TiAg₂K₂S₄ (P1)
functional: DFT-r2SCAN
density: 3.425 g/cm³
mean distance to the nearest neighbour: 2.524 Å
lattice constant a: 7.377 Å
lattice constant b: 8.209 Å
lattice constant c: 8.303 Å

SrSn₀.₅Ti₀.₅O₃/SrTiO₃ heterojunction, strained to SrSn₀.₅Ti₀.₅O₃ (001)
functional: a dielectric-dependent hybrid + spin-orbit coupling
remark: this method failed a lab check: barrier for electrons
electron barrier from the first layer into the second: -1.22 eV

NaGeO₅As (C2/c), calculated at 300 K
functional: DFT-r2SCAN
lattice thermal conductivity (a): 5.2 W/(m K)
lattice thermal conductivity (b): 4.8 W/(m K)
lattice thermal conductivity (c): 6.9 W/(m K)

C₁₃H₉CoN₅O₅ (C2/c)
functional: r²SCAN+rVV10
field gradient Vzz (Co): 13.1 ×10²¹ V/m²
field gradient's asymmetry (Co): 0.27
quadrupole coupling size (Co): 133 MHz
highest NQR line (Co): 28.3 MHz